Simulation summary

Formula & Symmetry & Case & Method & Remark & ε⊥ (normal to the (001) plane) [%] \\
\hline
Ba4Co4SiGe3 & I4mm & +0.5% biaxial strain in the (001) plane & r2SCAN & - & -0.417 \\
triclinic CsTlCu2Br3Cl & P1 & (001) biaxial strain, ε = -1.2% & r2SCAN & doubtful: two programs disagree under PBEsol & 1.474 \\